Computed values

potassium peroxide in P6₃/mmc | PBEsol+D3(BJ) | unit-cell volume (8 atoms): 131.7 Å³ | volume per atom: 16.46 Å³
AlLi₂BS₄ in I-4 | PET-OMAD-S (machine-learned potential) | cell volume: 273.5 Å³ | number of atoms in the cell: 16